Computed values

Formula  Space group  Theory  Remark  Magnetic moment [μB/formula unit]
Cr2N  No. 162  HSE  -  0.21
MnBi2Se2Te2  R3m  GGA-PBE  another spin order may be lower  5.00
GdKS2  No. 166  MS1  other calculations of this phase find no net moment  7.0
FeCo2Ga  Fm-3m  GGA-PBEsol  -  5.00